Computed values

tetragonal cadmium germanium arsenide (100) on top of cubic silicon(110) by r2SCAN+rVV10 with HSE06 band edges → valence offset (film less substrate) 0.22 eV, conduction offset (film less substrate) -0.44 eV
F-43m TmNiSb(110) on Fm-3m CaF2(110) by r2SCAN+rVV10 with HSE06 band edges (remark: 4f levels left out) → valence offset (film less substrate) 7.54 eV, conduction offset (film less substrate) -1.57 eV
orthorhombic strontium zinc oxide (100) on top of α-Al₄SiC₄(101̄0) by r2SCAN+rVV10 with HSE06 band edges → valence offset (film less substrate) -0.51 eV, conduction offset (film less substrate) 1.41 eV
silica(100) (P4₁2₁2) on top of orthorhombic zinc orthostannate (100) [spinel (110)], lattice match 2 by r2SCAN+rVV10 with HSE06 band edges → valence offset (film less substrate) -1.57 eV, conduction offset (film less substrate) 3.17 eV
cubic cadmium selenide (110) on top of rhombohedral RbLuO₂(101̄4) by r2SCAN+rVV10 with HSE06 band edges → valence offset (film less substrate) 0.0463 eV, conduction offset (film less substrate) -3.73 eV
cubic lithium bromide (100) on top of defect chalcopyrite zinc aluminum selenide (100) by r2SCAN+rVV10 with HSE06 band edges → valence offset (film less substrate) 0.422 eV, conduction offset (film less substrate) 3.33 eV
tetragonal cadmium silicon arsenide (110) on top of tetragonal InGaP₂(112) [zincblende (110)], lattice match 3 by r2SCAN+rVV10 with dielectric-dependent hybrid r2SCAN band edges (remark: not checked against measurements) → valence offset (film less substrate) 0.20 eV, conduction offset (film less substrate) -0.16 eV
tetragonal copper gallium telluride (110) on top of hexagonal SrAs(101̄0) by r2SCAN+rVV10 with HSE06 band edges → valence offset (film less substrate) 0.154 eV, conduction offset (film less substrate) 0.782 eV
trigonal tin disulfide (0001) on top of cubic zirconia(111), lattice match 2 by r2SCAN+rVV10 with HSE06 band edges → valence offset (film less substrate) 0.636 eV, conduction offset (film less substrate) -2.08 eV
I-42d AgInTe2(001) on Fm-3m CsF(100) by r2SCAN+rVV10 with HSE06 band edges → valence offset (film less substrate) 1.73 eV, conduction offset (film less substrate) -4.82 eV
wurtzite-stannite copper zinc silicon sulfide (010) on top of 6H silicon carbide (101̄0) by r2SCAN+rVV10 with HSE06 band edges → valence offset (film less substrate) 0.676 eV, conduction offset (film less substrate) 0.462 eV
X₁-La₂SiO₅(101̄) on top of rhombohedral CaPdF₆(011̄2) by r2SCAN+rVV10 with HSE06 band edges → valence offset (film less substrate) 2.71 eV, conduction offset (film less substrate) 4.51 eV
cubic strontium titanate (100) on top of rock-salt terbium nitride (100) by r2SCAN+rVV10 with HSE06 band edges (remark: 4f levels left out) → valence offset (film less substrate) -1.87 eV, conduction offset (film less substrate) 0.735 eV
I41/a ZrGeO4(001) on P42/mnm MgSb2O6(100) by r2SCAN+rVV10 with HSE06 band edges → valence offset (film less substrate) 0.28 eV, conduction offset (film less substrate) 2.83 eV
tetragonal zinc tin phosphide (100) on top of tetragonal AlInAs₂(001) [zincblende (100)], lattice match 3 by r2SCAN+rVV10 with dielectric-dependent hybrid r2SCAN band edges (remark: not checked against measurements) → valence offset (film less substrate) 0.03 eV, conduction offset (film less substrate) 0.22 eV
zircon-type zirconium silicate (100) on top of rhombohedral KErS₂(0001) by r2SCAN+rVV10 with HSE06 band edges (remark: 4f levels left out) → valence offset (film less substrate) -5.44 eV, conduction offset (film less substrate) -2.15 eV
P21/c Sr2B2O5(001) on Pnma BaCu2S2(100) by r2SCAN+rVV10 with HSE06 band edges → valence offset (film less substrate) -2.04 eV, conduction offset (film less substrate) 2.10 eV
rhombohedral KPrS₂(101̄4) on top of rhombohedral barium titanate (112̄0) by r2SCAN+rVV10 with HSE06 band edges (remark: 4f levels left out) → valence offset (film less substrate) 1.92 eV, conduction offset (film less substrate) 1.33 eV
tetragonal copper tungsten sulfide (001) on top of tetragonal CuBSe₂(101) by r2SCAN+rVV10 with HSE06 band edges → valence offset (film less substrate) -1.31 eV, conduction offset (film less substrate) -1.36 eV
layered lithium niobite (0001) on top of cubic strontium sulfide (100) by r2SCAN+rVV10 with HSE06 band edges → valence offset (film less substrate) 2.13 eV, conduction offset (film less substrate) 1.07 eV
orthorhombic germanium selenide (100) on top of stannite Cu₂CdGeTe₄(110) by r2SCAN+rVV10 with HSE06 band edges → valence offset (film less substrate) -0.232 eV, conduction offset (film less substrate) 0.574 eV
rhombohedral KNdTe₂(0001) on top of hexagonal boron nitride (0001) by r2SCAN+rVV10 with HSE06 band edges (remark: 4f levels left out) → valence offset (film less substrate) 4.46 eV, conduction offset (film less substrate) 0.537 eV
trigonal praseodymium oxyselenide (011̄1) on top of orthorhombic calcium bromide (110) by r2SCAN+rVV10 with HSE06 band edges (remark: 4f levels left out) → valence offset (film less substrate) 1.77 eV, conduction offset (film less substrate) -1.12 eV
cubic beryllium selenide (110) on top of tetragonal copper gallium sulfide (110), lattice match 2 by r2SCAN+rVV10 with dielectric-dependent hybrid r2SCAN band edges (remark: this method missed its lab check) → valence offset (film less substrate) -0.81 eV, conduction offset (film less substrate) 0.81 eV
F-43m ZnS(110) on I-42d CuInS2(110) by r2SCAN+rVV10 with HSE06 band edges → valence offset (film less substrate) -0.965 eV, conduction offset (film less substrate) 1.25 eV
thortveitite-type indium disilicate (010) on top of hexagonal cadmium selenide (101̄0) by r2SCAN+rVV10 with HSE06 band edges → valence offset (film less substrate) -2.19 eV, conduction offset (film less substrate) 1.14 eV
I-42m Cu2ZnGeSe4(101) on F-43m CdSe(110) by r2SCAN+rVV10 with HSE06 band edges → valence offset (film less substrate) 0.711 eV, conduction offset (film less substrate) 0.116 eV
Pnma Ca2Si(011) on Cmcm Gd3NbO7(100) by r2SCAN+rVV10 with HSE06 band edges (remark: 4f levels left out) → valence offset (film less substrate) 3.09 eV, conduction offset (film less substrate) -0.49 eV
hexagonal InGaO₃(112̄0) on top of cubic indium phosphide (110) by r2SCAN+rVV10 with HSE06 band edges → valence offset (film less substrate) -1.96 eV, conduction offset (film less substrate) -0.0410 eV
half-Heusler LiAlSi(100) on top of monoclinic gallium oxide (100) by r2SCAN+rVV10 with HSE06 band edges → valence offset (film less substrate) 4.01 eV, conduction offset (film less substrate) 0.303 eV
Pna21 BiInO3(100) on F-43m CdTe(110) by r2SCAN+rVV10 with HSE06 band edges → valence offset (film less substrate) -1.67 eV
trigonal silicon nitride (101̄0) on top of perovskite gadolinium scandate (100) by r2SCAN+rVV10 with HSE06 band edges (remark: 4f levels left out) → valence offset (film less substrate) 1.87 eV, conduction offset (film less substrate) 1.73 eV